Computed values

LDA run on TiNb2Mo3 (Cmmm) finished: unit cell volume = 189.1 Å³, number of atoms in the cell = 12
r²SCAN+rVV10 run on LiTaSe2 (R3m) finished: unit-cell volume (hexagonal axes, 12 atoms) = 213.6 Å³, volume per atom = 17.80 Å³
LDA run on Au2CuAl (P4/mmm) finished: unit cell volume (Z = 1) = 58.80 Å³
vdW-DF-cx run on C14 Laves phase TaFe2 finished: unit cell volume (12 atoms) = 148.4 Å³
HSE12s run on SrAg2GeSi (Fmm2) finished: unit-cell volume (20 atoms) = 422.0 Å³, volume per atom = 21.10 Å³
r2SCAN run on ScSiS3 (R-3) finished: volume of the unit cell (hexagonal axes) = 664.8 Å³, number of formula units Z = 6, volume per atom = 22.16 Å³
vdW-DF3-opt2 run on ZrTe2 (P-3m1) finished: unit cell volume (Z = 1) = 88.59 Å³
optB88-vdW run on Cd2SnO4 (Pbam) finished: conventional cell volume (14 atoms) = 182.1 Å³, volume per atom = 13.01 Å³
r2SCAN run on Lu5Y2Pd4Ag2 (I4/mmm) finished: cell volume V (Z = 2) = 569.1 Å³
PBEsol run on ScGe3 (P63/mmc) finished: cell volume V (8 atoms) = 143.5 Å³, volume per atom = 17.93 Å³
PBEsol run on MgCdO2 (R3m) finished: volume of the unit cell (hexagonal axes) = 166.8 Å³, number of formula units Z = 3
PET-OMat-S (machine-learned potential) run on PrCrO3 (R-3c) finished: cell volume (hexagonal axes, Z = 6) = 361.7 Å³
PBE run on CaTe2 (Pa-3) finished: cell volume V (12 atoms) = 438.8 Å³, volume per atom = 36.57 Å³
r2SCAN run on TaRuGe (P-6m2) finished: unit cell volume = 45.78 Å³, number of atoms in the cell = 3, volume per atom = 15.26 Å³
HISS run on PdCuSb2 (P-3m1) finished: cell volume V (Z = 1) = 79.89 Å³
r2SCAN run on SrB2C6 (Fmm2) finished: unit cell volume = 447.5 Å³, number of formula units Z = 4, volume per atom = 12.43 Å³
HSE06 run on Ti2CoIr3 (Pmn2_1) (remark: doubtful: it relaxed to a cell whose proportions differ from the given one's by over 8%) finished: conventional cell volume (Z = 2) = 165.7 Å³
r2SCAN run on Hg2PoTe (P4/mmm) finished: conventional cell volume = 117.6 Å³, number of formula units Z = 1
PET-OMat-S (machine-learned potential) run on K2PdH3Cl (Amm2) finished: volume of the unit cell (14 atoms) = 283.5 Å³
MACE-MPA-0 (machine-learned potential) run on BaCuTeO6 (P-31c) finished: unit-cell volume = 276.2 Å³, number of formula units Z = 2
HSE06+D3 run on Bi2Sn2S5 (P-3m1) finished: unit cell volume = 217.8 Å³, number of atoms in the cell = 9
optB86b-vdW run on ZnBeSi2N4 (Pc) finished: unit-cell volume (16 atoms) = 150.4 Å³
HSEsol run on MgIn2SnO6 (R3) finished: volume of the unit cell (hexagonal axes, 30 atoms) = 350.1 Å³
PET-MAD-S 1.6 (machine-learned potential) run on CaF2-type NiSi2 finished: unit cell volume = 154.8 Å³, number of formula units Z = 4
rev-vdW-DF2 run on ZrSnTe4 (Cmc2_1) finished: unit-cell volume = 760.9 Å³, number of atoms in the cell = 24
PBEsol run on ScRuC2 (P4/nmm) finished: volume of the conventional unit cell (8 atoms) = 91.96 Å³, volume per atom = 11.49 Å³
r2SCAN run on Hf6SnBi (Pm-3) finished: unit cell volume = 175.4 Å³, number of formula units Z = 1
r2SCAN run on TaVN2 (Pmn21) finished: volume of the unit cell (Z = 2) = 94.96 Å³
r²SCAN+U run on NiO(OH) (Cm) finished: unit cell volume = 65.68 Å³, number of formula units Z = 2, volume per atom = 8.210 Å³
PBEsol run on CaMgSn (P4/nmm) finished: volume of the unit cell (Z = 2) = 160.9 Å³, volume per atom = 26.81 Å³
PET-OMat-S (machine-learned potential) run on AlBNAs (Pmm2) finished: cell volume V = 49.99 Å³, number of atoms in the cell = 4, volume per atom = 12.50 Å³
PBEsol run on Ga2Al3As3Sb2 (Imm2) finished: cell volume V = 503.0 Å³, number of atoms in the cell = 20